| Formula | Symmetry | Case | Functional | Remark | Result |
|---|---|---|---|---|---|
| SrZr(PO<sub>4</sub>)<sub>2</sub> | P-1, No. 2 | Zr<sub>Sr</sub> defect | r²SCAN with HSE06 band edges | further charges may be stable | zero phonon line (hole capture at charge +1) 4.19 eV; relaxation energy (hole capture at charge +1) 1.22 eV; mean phonon energy (hole capture at charge +1) 78 meV; lower bound on the Huang Rhys factor (hole capture at charge +1) 15.7; classical barrier to nonradiative capture (hole capture at charge +1) 1.80 eV; emission peak if radiative (hole capture at charge +1) 2.97 eV |
| Ca<sub>3</sub>Zn<sub>3</sub>Te<sub>2</sub>O<sub>12</sub> garnet | - | Li<sub>Zn</sub> defect | r²SCAN with HSE06 band edges | further charges may be stable | zero phonon line (electron capture at charge 0) 3.09 eV; relaxation energy (electron capture at charge 0) 1.20 eV; mean phonon energy (electron capture at charge 0) 56 meV; lower bound on the Huang Rhys factor (electron capture at charge 0) 21.3; classical barrier to nonradiative capture (electron capture at charge 0) 0.75 eV; emission peak if radiative (electron capture at charge 0) 1.90 eV |
| YAG (Y<sub>3</sub>Al<sub>5</sub>O<sub>12</sub>) | Ia-3d, No. 230 | Ta<sub>Al</sub> defect, site 16a at 0 0 0 | r²SCAN with HSE06 band edges | - | zero phonon line (hole capture at charge +1) 4.71 eV; relaxation energy (hole capture at charge +1) 1.16 eV; mean phonon energy (hole capture at charge +1) 84 meV; lower bound on the Huang Rhys factor (hole capture at charge +1) 13.8; emission peak if radiative (hole capture at charge +1) 3.56 eV |
| ordered Sn<sub>0.75</sub>Ge<sub>0.25</sub>O<sub>2</sub> | Immm, No. 71 | Ge<sub>i</sub> defect | r²SCAN with HSE06 band edges | further charges may be stable | zero phonon line (hole capture at charge +2) 1.57 eV |
| Bi2O3 | P-421c | N on O's site, site 4d at 0 0.5 0.4 | r²SCAN with HSE06 band edges | - | zero phonon line (electron capture at charge 0) 1.63 eV; relaxation energy (electron capture at charge 0) 0.58 eV; mean phonon energy (electron capture at charge 0) 43 meV; lower bound on the Huang Rhys factor (electron capture at charge 0) 13.4; classical barrier to nonradiative capture (electron capture at charge 0) 0.48 eV; emission peak if radiative (electron capture at charge 0) 1.05 eV |
| Ag3Cu3P2S8 | P1 | Mg on Cu's site, site 1a at 0.49 0.84 0.25 | r²SCAN with HSE06 band edges | further charges may be stable | zero phonon line (hole capture at charge -1) 2.01 eV; relaxation energy (hole capture at charge -1) 0.51 eV; mean phonon energy (hole capture at charge -1) 31 meV; classical barrier to nonradiative capture (hole capture at charge -1) 1.10 eV; emission peak if radiative (hole capture at charge -1) 1.50 eV; emission width at 300 K (hole capture at charge -1) 0.40 eV |
| ZnP<sub>2</sub>S<sub>6</sub> | C2/c, No. 15 | S<sub>i</sub> defect | r²SCAN with HSE06 band edges | further charges may be stable | zero phonon line (hole capture at charge -1) 2.27 eV; relaxation energy (hole capture at charge -1) 0.89 eV; mean phonon energy (hole capture at charge -1) 25 meV; lower bound on the Huang Rhys factor (hole capture at charge -1) 34.9; classical barrier to nonradiative capture (hole capture at charge -1) 0.54 eV; emission peak if radiative (hole capture at charge -1) 1.38 eV |
| ReO3-type UO<sub>3</sub> | - | U<sub>i</sub> defect | r²SCAN with HSE06 band edges | further charges may be stable; The perfect crystal gains by a distortion that a defect or a carrier set off in another calculation, so it is probably unstable at 0 K, and these numbers are for the undistorted form | zero phonon line (electron capture at charge +6) 1.69 eV; relaxation energy (electron capture at charge +6) 0.08 eV; mean phonon energy (electron capture at charge +6) 65 meV; emission peak if radiative (electron capture at charge +6) 1.61 eV; emission width at 300 K (electron capture at charge +6) 0.19 eV |
| Sr<sub>2</sub>(CN<sub>2</sub>)Cl<sub>2</sub> | C2/m, No. 12 | V<sub>Cl</sub> defect | r²SCAN with HSE06 band edges | - | zero phonon line (hole capture at charge 0) 3.68 eV; relaxation energy (hole capture at charge 0) 1.04 eV; mean phonon energy (hole capture at charge 0) 28 meV; lower bound on the Huang Rhys factor (hole capture at charge 0) 37.6; classical barrier to nonradiative capture (hole capture at charge 0) 1.68 eV; emission peak if radiative (hole capture at charge 0) 2.65 eV |
| Mg4P6N12S | I-43m | Mg vacancy | r²SCAN with HSE06 band edges | - | zero phonon line (electron capture at charge -1) 3.79 eV; relaxation energy (electron capture at charge -1) 0.75 eV; mean phonon energy (electron capture at charge -1) 55 meV; lower bound on the Huang Rhys factor (electron capture at charge -1) 13.5; classical barrier to nonradiative capture (electron capture at charge -1) 3.10 eV; emission peak if radiative (electron capture at charge -1) 3.04 eV |
| LaCO | C2/m, No. 12 | V<sub>O</sub> defect | r²SCAN with HSE06 band edges | further charges may be stable | zero phonon line (hole capture at charge +1) 2.99 eV; relaxation energy (hole capture at charge +1) 0.81 eV; mean phonon energy (hole capture at charge +1) 37 meV; lower bound on the Huang Rhys factor (hole capture at charge +1) 21.7; classical barrier to nonradiative capture (hole capture at charge +1) 1.47 eV; emission peak if radiative (hole capture at charge +1) 2.18 eV |
| wurtzite ZnTe | P6<sub>3</sub>mc, No. 186 | Ho<sub>Zn</sub> defect | r²SCAN+rVV10 with HSE06 band edges | - | zero phonon line (hole capture at charge -3) 2.10 eV; relaxation energy (hole capture at charge -3) 0.43 eV; mean phonon energy (hole capture at charge -3) 14 meV; lower bound on the Huang Rhys factor (hole capture at charge -3) 31.9; classical barrier to nonradiative capture (hole capture at charge -3) 1.61 eV; emission peak if radiative (hole capture at charge -3) 1.66 eV |